First-principles data

r2SCAN+rVV10 run on Pnma SrHfO3(010) on C2/c V2Se9(110) finished: interfacial work of separation = 0.746 J/m², minimum atom–atom distance between film and substrate = 1.77 Å, interface dipole barrier = -0.831 eV
r2SCAN+rVV10 run on rhombohedral GeTe(11-20) deposited on Cu2HgGeS4(110) finished: interfacial work of separation = 0.68 J/m², minimum atom–atom distance between film and substrate = 2.38 Å, interface dipole barrier = -0.98 eV
r2SCAN+rVV10 run on P63/mmc Ti2AlN(0001) on R-3m Ba2NF(0001) (remark: this method failed a lab check: work of separation) finished: interfacial work of separation = 1.65 J/m²
r2SCAN+rVV10 run on MnPt(001) deposited on LaRh(010) finished: interfacial work of separation = 3.19 J/m², minimum atom–atom distance between film and substrate = 2.99 Å, work function difference (MnPt minus LaRh) = 2.24 eV
r2SCAN+rVV10 run on TiS3(001) deposited on MgF2(100) finished: interfacial work of separation = 0.194 J/m², minimum atom–atom distance between film and substrate = 3.05 Å, interface dipole barrier = 0.000884 eV
r2SCAN+rVV10 run on Ag2MoO4(110) deposited on Si(110) finished: interfacial work of separation = 2.07 J/m², minimum atom–atom distance between film and substrate = 1.68 Å, interface dipole barrier = 0.513 eV
r2SCAN+rVV10 run on R-3m LaCuO2(01-12) on P21/c NdCuS2(110) finished: interfacial work of separation = 1.08 J/m², minimum atom–atom distance between film and substrate = 2.33 Å, interface dipole barrier = -0.63 eV
r2SCAN+rVV10 run on YMg(110) deposited on LuMg(110) finished: interfacial work of separation = 2.39 J/m², minimum atom–atom distance between film and substrate = 3.22 Å, work function difference (YMg minus LuMg) = -0.103 eV